Computed values

r2SCAN+rVV10 predicts that I41/amd Sn(110) on P-3m1 MgI2(0001) has a shortest distance across of 3.84 Å and an interface dipole of 0.303 eV.